Simulation summary

Calculations on rhombohedral In3Li3Ni4PbZr4 (space group R3m) (temperature: 300, bands: hse06, carriers: electrons, doping: 19) with derived from AMSET without the carriers' screening of phonons (r2SCAN's bands fitted to HSE06's, with spin-orbit coupling), and from the phonons' Boltzmann equation (r2SCAN) yield a maximum n-type thermoelectric figure of merit at 300 K using the computed κ_L of 0.19.